{"compound": "wurtzite ZnS", "space_group": "P63mc", "method": "r²SCAN", "cell volume [Å³]": 78.36, "number of formula units Z": 2}
{"compound": "h-ScN", "space_group": "P6₃/mmc", "method": "GGA-PBE", "unit cell volume [Å³]": 54.04, "number of formula units Z": 2}